Calculations on SiTa<sub>6</sub> (space group Cmmm, no. 65) with r2SCAN yield a theoretical density of 15.04 g/cm3, an atomisation energy per atom of 7.58 eV/atom and a total DOS at the Fermi energy of 0.938 per eV per atom. Calculations on S<sub>6</sub>TiVZr (space group P3m1, no. 156) with rev-vdW-DF2 yield a theoretical density of 3.648 g/cm3, a mean nearest-neighbour distance of 2.454 Å, an a-axis length of 3.445 Å, a lattice parameter c of 16.94 Å and a mean distance d<sub>avg</sub> of the 6 nearest atoms from the Ti site of 2.433 Å. Calculations on MgSb<sub>2</sub>Sn<sub>2</sub> (space group C2, no. 5) with r²SCAN+rVV10 yield a theoretical density of 4.88 g/cm3, an energy above the lowest-energy combination of other phases of 22 meV per atom and an atomisation energy per atom of 3.02 eV/atom. Calculations on Ba<sub>3</sub>O<sub>9</sub>Sm<sub>4</sub> (space group R3, no. 146) with r²SCANh yield a theoretical density of 6.62 g/cm3 and an energy above the lowest-energy combination of other phases of 42 meV per atom.